{"formula": "CaBeB2O5", "sg": "C2", "xc": "r2SCAN meta-GGA", "volume of the unit cell (Z = 2) [Å³]": 175.7}
{"formula": "ScZrZn", "sg": "P4/nmm", "xc": "r2SCAN+D3(BJ)-ATM", "volume of the unit cell (6 atoms) [Å³]": 121.7}